First-principles data

crystal; symmetry; method; result
tetragonal Cs2Hg2SnI4; #139; r²SCAN+rVV10; "EFG tensor eigenvalue Vzz for Cs 2.94 ×10²¹ V/m²; cesium electric field gradient (EFG) asymmetry parameter 0.00; magnitude of e²qQ/h at the Cs site 0.244 MHz; maximum cesium nuclear quadrupole resonance (NQR) frequency 0.052 MHz; EFG tensor eigenvalue Vzz for Sn -10.1 ×10²¹ V/m²; tin electric field gradient (EFG) asymmetry parameter 0.00"
Cr4RuIr; F-43m; DFT (r2SCAN); "EFG tensor eigenvalue Vzz for Cr -4.94 ×10²¹ V/m²; chromium electric field gradient (EFG) asymmetry parameter 0.00; magnitude of e²qQ/h at the Cr site 17.9 MHz; maximum chromium nuclear quadrupole resonance (NQR) frequency 8.96 MHz; EFG tensor eigenvalue Vzz for Ru 0.00 ×10²¹ V/m²; EFG tensor eigenvalue Vzz for Ir 0.00 ×10²¹ V/m²"
orthorhombic Cd2ZnTe2Se; #36; r²SCAN+rVV10; "EFG tensor eigenvalue Vzz for Cd -1.09 ×10²¹ V/m²; cadmium electric field gradient (EFG) asymmetry parameter 0.35; EFG tensor eigenvalue Vzz for Zn -1.01 ×10²¹ V/m²; zinc electric field gradient (EFG) asymmetry parameter 0.24; magnitude of e²qQ/h at the Zn site 2.99 MHz; maximum zinc nuclear quadrupole resonance (NQR) frequency 0.887 MHz"
monoclinic PtInTe4; #12; r²SCAN+rVV10; "EFG tensor eigenvalue Vzz for In 5.82 ×10²¹ V/m²; indium electric field gradient (EFG) asymmetry parameter 0.37; magnitude of e²qQ/h at the In site 109 MHz; maximum indium nuclear quadrupole resonance (NQR) frequency 17.9 MHz"
SnVF4; C2/c; r²SCAN+U; "EFG tensor eigenvalue Vzz for Sn 6.91 ×10²¹ V/m²; tin electric field gradient (EFG) asymmetry parameter 0.42; EFG tensor eigenvalue Vzz for V -1.36 ×10²¹ V/m²; vanadium electric field gradient (EFG) asymmetry parameter 0.41; magnitude of e²qQ/h at the V site 1.71 MHz; maximum vanadium nuclear quadrupole resonance (NQR) frequency 0.360 MHz"
cubic Hf6Zn6O; #227; DFT (r2SCAN); "EFG tensor eigenvalue Vzz for Hf -14.3 ×10²¹ V/m²; hafnium electric field gradient (EFG) asymmetry parameter 0.27; magnitude of e²qQ/h at the Hf site 1166 MHz; maximum hafnium nuclear quadrupole resonance (NQR) frequency 248 MHz; EFG tensor eigenvalue Vzz for O 0.00 ×10²¹ V/m²"
tetragonal SrNiGeN; #129; DFT (r2SCAN); "EFG tensor eigenvalue Vzz for Sr 5.69 ×10²¹ V/m²; strontium electric field gradient (EFG) asymmetry parameter 0.00; magnitude of e²qQ/h at the Sr site 41.9 MHz; maximum strontium nuclear quadrupole resonance (NQR) frequency 6.99 MHz; EFG tensor eigenvalue Vzz for Ni -2.09 ×10²¹ V/m²; nickel electric field gradient (EFG) asymmetry parameter 0.00"
rhombohedral Sc4NiRh2Ag; #166; DFT (r2SCAN); "EFG tensor eigenvalue Vzz for Ni 1.13 ×10²¹ V/m²; nickel electric field gradient (EFG) asymmetry parameter 0.00; magnitude of e²qQ/h at the Ni site 4.41 MHz; maximum nickel nuclear quadrupole resonance (NQR) frequency 2.20 MHz; EFG tensor eigenvalue Vzz for Rh -0.68 ×10²¹ V/m²; rhodium electric field gradient (EFG) asymmetry parameter 0.00"
trigonal TlV(SO4)2; #147; r²SCAN+U; "EFG tensor eigenvalue Vzz for Tl 6.46 ×10²¹ V/m²; thallium electric field gradient (EFG) asymmetry parameter 0.00; EFG tensor eigenvalue Vzz for V 7.45 ×10²¹ V/m²; vanadium electric field gradient (EFG) asymmetry parameter 0.00; magnitude of e²qQ/h at the V site 9.37 MHz; maximum vanadium nuclear quadrupole resonance (NQR) frequency 2.01 MHz"
tetragonal Ca4SiSb; #123; DFT (r2SCAN); "EFG tensor eigenvalue Vzz for Sb 0.35 ×10²¹ V/m²; antimony electric field gradient (EFG) asymmetry parameter 0.00; magnitude of e²qQ/h at the Sb site 4.61 MHz; maximum antimony nuclear quadrupole resonance (NQR) frequency 1.38 MHz"
monoclinic Sr4Pd2In3; #12; DFT (r2SCAN); "EFG tensor eigenvalue Vzz for Pd 7.78 ×10²¹ V/m²; palladium electric field gradient (EFG) asymmetry parameter 0.33; magnitude of e²qQ/h at the Pd site 124 MHz; maximum palladium nuclear quadrupole resonance (NQR) frequency 36.5 MHz"
rhombohedral MnPt2Sn4; #166; DFT (r2SCAN); "EFG tensor eigenvalue Vzz for Mn -7.04 ×10²¹ V/m²; manganese electric field gradient (EFG) asymmetry parameter 0.00; magnitude of e²qQ/h at the Mn site 56.2 MHz; maximum manganese nuclear quadrupole resonance (NQR) frequency 16.9 MHz"